DFT results

[HSE06 hybrid DFT] Ag2HgGeSeS3 in Cm, (110) surface, ending in half a plane of Hg over Se, from the bulk band edges: valence band maximum below the vacuum level = 5.89 eV
[r2SCAN meta-GGA] Sc4Nb2In3N3 in #15: NN Nb–N separation = 2.16 Å, NN Sc–N separation = 2.19 Å, NN In–In separation = 3.05 Å
[r2SCAN+SOC] Ca5MgSe6 in #12, mobile holes (h⁺): Seebeck coefficient S at T = 600 K and doping concentration 1e+18 cm⁻³ = 585 uV/K, Seebeck coefficient S at T = 600 K and doping concentration 1e+19 cm⁻³ = 388 uV/K, Seebeck coefficient S at T = 600 K and doping concentration 1e+20 cm⁻³ = 200 uV/K, Seebeck coefficient S at T = 600 K and doping concentration 1e+21 cm⁻³ = 71 uV/K
[DFT (PBEsol)] Pt6CdAg3 in #6: formation energy from the elements = -0.07 eV/atom
[r2SCAN+rVV10 with HSE06 band edges] monolayer MoSi2N4 on Ir(100) (remark: this method failed a lab check: a barrier's change between two contacts, against spectra): Schottky barrier to the conduction band = 1.265 eV, Schottky barrier to the valence band = 1.112 eV
[r2SCAN meta-GGA] Cd2MnS3 in #186 (remark: not the ground state): cell length a = 4.106 Å, c = 19.97 Å, density ρ = 4.281 g cm⁻³, average distance from each atom to its closest neighbor = 2.485 Å
[r2SCAN with HSE06 band edges] open-framework silicon (Si24) in #63, In_{Si} defect, site 8f at 0 0.24 0.05: (0/1-) defect level above the top of the valence band = 0.03 eV, (0/1-) defect level below the bottom of the conduction band = 1.00 eV [expt.: Si (Fd-3m): defect level above the valence band 0.16 eV (for In, deep acceptor)]
[r2SCAN meta-GGA] Rb3TiOF5 in #107: number of 2p electrons per fluorine atom in filled states = 5.7, occupied F 2p band centre relative to the VBM = -2.34 eV
[r2SCAN+rVV10 with HSE06 band edges] CuBSe2(110)/MgWO4(110) stack: barrier height for holes going from CuBSe2 to MgWO4 = 3.94 eV, barrier height for electrons going from MgWO4 to CuBSe2 = 1.48 eV
[r2SCAN+rVV10] K2EuGeSe5 in #14: elastic stiffness C11 = 55.1 GPa, elastic stiffness C12 = 13.3 GPa, elastic stiffness C13 = 23.6 GPa, elastic stiffness C22 = 52.8 GPa, elastic stiffness C23 = 13.7 GPa, elastic stiffness C33 = 48.2 GPa
[r2SCAN meta-GGA] La4Ag3O4S4 in #121: number of 2p electrons per oxygen atom in filled states = 4.7, oxygen 2p band centre (filled states only, Fermi level at zero) = -2.41 eV, number of 3p electrons per sulfur atom in filled states = 4.8, sulfur 3p band centre (filled states only, Fermi level at zero) = -2.00 eV
[r2SCAN+U] KCoO2 in P4/nmm: electron mass m* in the basal (ab) plane = 3.8 m_0, conduction-band effective mass along c = 5.9 m_0
[r2SCAN meta-GGA] Ca6MgAl2 in #71: elastic stiffness C11 = 37.5 GPa, elastic stiffness C12 = 22.4 GPa, elastic stiffness C13 = 14.1 GPa, elastic stiffness C22 = 40.8 GPa, elastic stiffness C23 = 17.8 GPa, elastic stiffness C33 = 46.3 GPa
[HSE06+SOC] Cu2BeSiTe4 in #121: intrinsic Seebeck coefficient along the a axis at 300 K = -168 uV/K, intrinsic Seebeck coefficient along the a axis at 600 K = -157 uV/K, intrinsic Seebeck coefficient along the a axis at 900 K = -111 uV/K, intrinsic Seebeck coefficient along the c axis at 300 K = 34 uV/K, intrinsic Seebeck coefficient along the c axis at 600 K = 85 uV/K, intrinsic Seebeck coefficient along the c axis at 900 K = 151 uV/K
[HSE06 hybrid DFT] Ca3Zn3Te2O12 in Ia-3d, Sb on Te's site (remark: further charges may be stable): (1+/0) defect level above the top of the valence band = 0.37 eV, (1+/0) defect level below the bottom of the conduction band = 3.86 eV, (0/1-) defect level above the top of the valence band = 0.78 eV, (0/1-) defect level below the bottom of the conduction band = 3.45 eV
[r2SCAN meta-GGA] Ti2GaSi3 in #38: intensity reflection coefficient at 450 nm = 51 %, intensity reflection coefficient at 550 nm = 50 %, intensity reflection coefficient at 633 nm = 50 %, intensity reflection coefficient at 650 nm = 50 %
[r2SCAN meta-GGA] NbRh2Cu in #123: real part of the dielectric function at 633 nm = 18, imaginary part of the dielectric function at 633 nm = 43
[r2SCAN meta-GGA] Fe3Co4 in #166: B0 = 200 GPa
[r2SCAN meta-GGA] AcHO in #216: V/N = 17.1 Å^3/atom
[r2SCAN meta-GGA] HfCo6Ga6 in #71 (remark: metallic, and in good metals electrons carry most of the heat): Pugh's ratio B/G = 1.81, speed of longitudinal sound waves = 5.41 km s⁻¹, transverse sound velocity = 3.06 km s⁻¹, mean acoustic wave velocity = 3.40 km s⁻¹, θD = 428 K, minimal lattice thermal conductivity (k_min) = 1.1 W m-1 K-1
[r2SCAN meta-GGA] Ag5SF4 in #87: PDOS(EF) of silver 4d orbitals per eV per atom of Ag = 0.47, PDOS(EF) of sulfur 3p orbitals per eV per atom of S = 1.36, PDOS(EF) of fluorine 2p orbitals per eV per atom of F = 0.17
[PET-OMat-S (machine-learned potential)] YLuV2O8 in #82, on the lattice of LuInV2O8: frequency of the lowest Γ-point optical mode (negative values denote imaginary frequencies) = 125.9 cm-1
[r2SCAN meta-GGA] Al3Hf on amorphous ZrO2 (remark: a learned potential made the glass): metal work function after separation from the dielectric = 4.033 eV, rigid work of separation = 2.224 J m⁻²
[r2SCAN+rVV10] InSe(0001) [P-6m2] on top of GaP(111)B: W_sep = 0.38 J m⁻², shortest distance across the interface = 2.53 Å, interface dipole barrier = -0.69 eV